First-principles data

2H-MoSe₂, Mo(Se) center by r²SCAN+rVV10 with HSE06 band edges (remark: The perfect crystal gains by a distortion that a defect or a carrier set off in another calculation, so it is probably unstable at 0 K, and these numbers are for the undistorted form) => no. of unpaired e⁻ (charge +1) 1, no. of unpaired e⁻ (charge 0) 2, no. of unpaired e⁻ (charge -1) 3
a-Al–Ti–La–O (24 at.% Al, 9.5 at.% Ti, 4.6 at.% La and 61.9 at.% O) by r²SCAN+rVV10 (remark: a learned potential made the glass) => ρ 3.882 g/cm^3, E-modulus 133.685 GPa, average cation coordination number 5.189, mean bond distance 1.971 Å, energy of formation from the elements -3.327 eV/atom
Cd₂Sn₂BiAs₃ [C2, #5] by GGA-PBEsol => V/N 30.0 Å³/atom
Hf₂NiSb [P2₁/m, #11] by r²SCAN => occupation n_5d per Hf atom 3.1, occupied Hf 5d band centre relative to E_F -2.29 eV, occupation n_3d per Ni atom 8.8, occupied Ni 3d band centre relative to E_F -2.47 eV, occupation n_5s per Sb atom 1.5, occupied Sb 5s band centre relative to E_F -10.63 eV
V₂MoTe₆ [C2/m, #12] by r²SCAN+rVV10 => electronic density of states N(E_F) with SO coupling 0.35 per eV per atom
KSn2VBr8 [P-1] by r²SCAN+U+rVV10 => electric field gradient (EFG) V_zz at vanadium nuclei -6.39 ×10²¹ V/m², asymmetry parameter of the electric field gradient at V 0.21, magnitude of e²qQ/h at the V site 8.04 MHz, highest nuclear quadrupole resonance frequency of vanadium 1.71 MHz
Mg₈Al [I4/mmm, #139] by GGA-PBEsol => mass density 1.880 g/cm^3, mean NN distance 3.069 Å, lattice parameter a 9.392 Å, c-axis lattice parameter 4.435 Å, mean distance d_avg of the 12 nearest atoms from the Mg site 3.138 Å
RhPdZnAl [P4mm, #99] by HSE06 => ΔH_f -0.99 eV/atom
ferroelectric orthorhombic HfO₂, (F(O)–Vac(Hf)) defect complex by PBE0 (remark: F_O–v_Hf(+1) can rearrange into a lower defect; the host may rearrange around F_O–v_Hf(+1); F_O–v_Hf can rearrange into a lower defect; v_Hf(0) can rearrange into a lower defect; the host may rearrange around v_Hf(0); v_Hf can rearrange into a lower defect) => E_bind ((F(O)-Vac(Hf))⁺ from F(O)⁺ + Vac(Hf)⁰, positive means attraction) 0.60 eV
SrNiF₄ [Cmc2₁, #36] by r²SCAN (remark: not the ground state) => V/N 13.4 Å³/atom
MgHg₃Se₄ [I4̄2m, #121], n-type carriers by HSE06 + spin-orbit coupling => Seebeck coefficient S at T = 900 K and doping concentration 1e+18 cm⁻³ -306 uV/K, Seebeck coefficient S at T = 900 K and doping concentration 1e+19 cm⁻³ -150 uV/K
CaRh3Ge2 [Imma], neutral Ca vacancy by r²SCAN => change in net magnetic moment per vacancy 0.00 μ_B
YbNb₃O₆ [P6₃22, #182] by r²SCAN => net magnetic moment μ 0.00 μB/atom
NaAcOsO₆ [P312, #149] by r²SCAN shifted to the HSE06 gap => computed absorption onset relative to the band gap 0.21 eV, direct-transition absorption onset at α = 10 × 10⁴ cm⁻¹ 2.67 eV, α_direct at λ = 589 nm 0.00 per μm, ideal solar cell efficiency η (thickness L = 0.5 μm, direct absorption) 13.3 %
ZrHf₂TaSi₄ [Pmmm, #47] by r²SCAN+rVV10 => electronic DOS in a window of about ±0.2 eV centered on the Fermi energy 0.455 states/eV per atom
HgZn₃Sb₈ [P2₁, #4] by r²SCAN => net magnetic moment μ 0.00 μB/atom
NaCaSiO₃(OH) [P2₁, #4] by r²SCAN => Kurtz–Perry effective second-harmonic generation coefficient d_KP 0.27 pm/V, maximum SHG coefficient d for parallel pump and harmonic polarizations 0.40 pm/V, Miller's rule coefficient Δ 0.062 pm/V
NiPd₂F₆ [Pbcn, #60] by r²SCAN+U => highest magnetic moment on any atom 1.72 μ_B, J_s 0.00 T, energy change from FM to the most stable non-FM ordering -69.3 meV per magnetic atom
Tl₂CoGeO₆ [R3, #146] by r²SCAN+U => magnitude of e²qQ/h at the Ge site 2.22 MHz, highest nuclear quadrupole resonance frequency of germanium 0.370 MHz
Na₂AgGdBr₆ [C2, #5] by r²SCAN+rVV10 => band center ε_4p − E_VBM of occupied Br states -2.16 eV
Fr₂ZnCdAs₂ [P6̄m2, #187], 1:1 superlattice by PET-MAD-S 1.6 (machine-learned potential) => ΔH_f -0.48 eV/atom
HfGeTe [P4/nmm, #129] by r²SCAN+rVV10 => pressure derivative of the highest mode frequency 3.0 cm-1/GPa, −d ln ω_max/d ln V 1.40, lowest mode Grüneisen constant from 50 cm-1 upwards 1.1, bulk modulus (K) 101 GPa
TiVGeSi₃ [C2, #5] by LDA => electronic DOS in a window of about ±0.2 eV centered on the Fermi energy 0.342 states/eV per atom
Cs3RbMo2S8 [P-3m1] by r²SCAN + spin-orbit coupling => spin splitting of the valence band 0.00 meV, linear-in-k valence-band spin-splitting parameter 0.00 eV Å, spin-splitting energy ΔE (CB) 0.00 meV, CB spin-splitting coefficient α 0.00 eV Å